Calculated properties

Q: What does DFT-r2SCAN give for Dy2Rh3Si5 (space group Ibam)?
A: The energy of formation is -1.03 eV/atom.

Q: What does DFT-r2SCAN give for ZnInNO (space group Pmc21)?
A: The energy of formation is -0.84 eV/atom.

Task: estimate the rVV10 result for HfSnS2Te2 (space group P3m1, trigonal).
Answer: energy of formation -0.70 eV/atom

Task: estimate the DFT-r2SCAN result for MgCoGaO4 (space group Imma, orthorhombic).
Answer: energy of formation -2.10 eV/atom

Task: estimate the DFT-r2SCAN result for Rh4Ga21 (space group Cmce, orthorhombic).
Answer: energy of formation -0.31 eV/atom

Task: estimate the DFT-HSE06 result for LaCu2SnGe (space group I4mm).
Answer: energy of formation -0.57 eV/atom

Task: estimate the PET-OMat-S (machine-learned potential) result for NiAgAl2 (space group Fm-3m, cubic).
Answer: energy of formation -0.26 eV/atom

Task: estimate the DFT-r2SCAN result for MoMnFe4 (space group F-43m, cubic).
Answer: energy of formation 0.08 eV/atom

Q: What does revPBE+D3 give for potassium perchlorate (KClO4) (space group Pnma, orthorhombic)?
A: The energy of formation is -0.67 eV/atom.
Experimentally, it has a formation enthalpy of -433 kJ/mol (orthorhombic).

Q: What does r2SCAN+U give for Cu2FeAlO5 (space group P-1, triclinic)?
A: The energy of formation is -1.72 eV/atom.

Q: What does DFT-r2SCAN give for KGaBr6 (space group P1, triclinic)?
A: The energy of formation is -1.15 eV/atom.

Task: estimate the r2SCAN+rVV10 result for AuSnBO4 (space group P1, triclinic).
Answer: energy of formation -1.66 eV/atom

Task: estimate the DFT-HSE06 result for Ag2SnP2 (space group P-3m1, trigonal) (remark: doubtful: it includes the strain energy of another functional's geometry).
Answer: energy of formation 0.17 eV/atom

Task: estimate the r2SCAN+rVV10 result for TaCo3 (space group Pmmn, orthorhombic).
Answer: energy of formation -0.08 eV/atom

Q: What does WC give for PdCoNi2B4 (space group Pm, monoclinic) (remark: doubtful: it includes the strain energy of another functional's geometry)?
A: The energy of formation is -0.20 eV/atom.

Task: estimate the DFT-r2SCAN result for Dy2Fe3Si5 (space group P4/mnc, tetragonal).
Answer: energy of formation -0.57 eV/atom